Computed values

BaMgTiTe4 (I-4) | r2SCAN | high-frequency dielectric constant ε∞ (r2SCAN): 7.28
Y2Hf2Ir3 (R-3m), (10-11) facet, 11.7 Å thick | HISS | electronic density of states near the Fermi level (within about 0.2 eV): 0.416 states/eV per atom
Be3Zn5S8 (P3m1) | PBEsol | formation energy from the elements: -0.89 eV atom⁻¹
PtAgIn4 (P4/mmm) | r2SCAN | density of states at the Fermi level: 0.33 per eV per atom